DFT results

Calculations on GeAs2S2Te2 (space group Pmm2, orthorhombic) with DFT (PBEsol) yield a unit cell volume of 340.9 Å³, a number of atoms in the cell of 14 and a volume per atom of 24.35 Å³.